Computed values

crystal; symmetry; method; result
Tl3In3SiS8; Cc; r2SCAN+rVV10; unit cell volume (Z = 4) 1643 Å³
Sr2Au2MgO2Se2; I4/mmm; r2SCAN+D3(BJ)-ATM; "unit cell volume 326.1 Å³; number of atoms in the cell 18"
Ag2BaGaTe4; I-42m; r²SCAN; unit cell volume (16 atoms) 510.7 Å³
ordered Hf0.5Zr0.5N; P4mm; PBEsol; volume of the unit cell (12 atoms) 138.8 Å³
tetragonal BaO2; I4/mmm; LDA; unit cell volume (6 atoms) 92.58 Å³
Cs4Sr4P2BiAs; I4mm; r2SCAN+D3(BJ); "unit cell volume 997.7 Å³; number of formula units Z 2"
ZrPd8In2; C2/m; r²SCAN; volume of the conventional unit cell (Z = 2) 357.5 Å³
ordered Ta0.5Nb0.5N; P-6; PET-OMat-S (machine-learned potential); cell volume (12 atoms) 140.3 Å³
Li2HgSiSe4; I-42m; HSE06; unit cell volume (Z = 2) 383.7 Å³
Lu2ZrO5; Cmcm; r²SCAN; "volume of the unit cell 478.4 Å³; number of formula units Z 4"
Hg2Be4SeTe5; P3m1; HSE06; "volume of the unit cell (12 atoms) 305.1 Å³; volume per atom 25.42 Å³"
Ag4O(NO3)2; P-4n2; HSE06; cell volume (Z = 2) 449.3 Å³
CsNa2Sb; R3m; PBEsol; "unit-cell volume (hexagonal axes, Z = 3) 499.8 Å³; volume per atom 41.65 Å³"
beta-InSe; -; PET-OMAD-S+D3(BJ) (machine-learned potential); "cell volume V 220.0 Å³; number of formula units Z 4"
Al2PN; R3m; PET-OMat-S (machine-learned potential); volume of the unit cell (hexagonal axes, Z = 3) 182.6 Å³
Pb2Mg5Se7; C2/m; r2SCAN+rVV10; cell volume V (28 atoms) 640.4 Å³
Na2Pb2USe6; C2/m; r2SCAN+rVV10; volume of the conventional unit cell (22 atoms) 624.1 Å³
Al4NP2As; P3m1; PET-MAD-S 1.6 (machine-learned potential); "volume of the conventional unit cell 146.9 Å³; number of formula units Z 1"
VO(OH)2; Ima2; r2SCAN+rVV10; cell volume V (24 atoms) 199.0 Å³
Mg2TiO4; P2/c; r²SCAN; "cell volume V 299.9 Å³; number of formula units Z 4"
AgGa11O12F12; C2; r2SCAN+rVV10; "unit cell volume 764.6 Å³; number of formula units Z 2; volume per atom 10.62 Å³"
NaMgSb; Pnma; HSE06; "unit cell volume 315.6 Å³; number of formula units Z 4"
LuOF; R-3m; r²SCAN; "cell volume V (hexagonal axes, Z = 6) 224.8 Å³; volume per atom 12.49 Å³"
Ca3Zn3BiAs2H3; R3; r2SCAN+SOC; "volume of the unit cell (hexagonal axes, Z = 3) 655.7 Å³; volume per atom 18.21 Å³"